First-principles data

[G0W0 from HSE06] Rb4HgS3 (space group Cc, No. 9): min. Eg^dir (G0W0, HSE06 start) = 3.79 eV, smallest vertical gap relative to the band gap Eg, both from HSE06-based G₀W₀ = 0.00 eV